First-principles data

formula & symmetry & method & result \\
\hline
VMn3Co4 & I4/mmm & r2SCAN & imaginary part of the dielectric constant due to interband transitions at 0.5 eV 47; imaginary part of the dielectric constant due to interband transitions at 0.75 eV 47; imaginary part of the dielectric constant due to interband transitions at 1 eV 55; imaginary part of the dielectric constant due to interband transitions at 1.25 eV 41; imaginary part of the dielectric constant due to interband transitions at 1.5 eV 35; imaginary part of the dielectric constant due to interband transitions at 2 eV 32 \\
BaPdSnGe2 & I4mm & r2SCAN & imaginary part of the dielectric constant due to interband transitions at 3 eV 13; imaginary part of the dielectric constant due to interband transitions at 5 eV 7.5 \\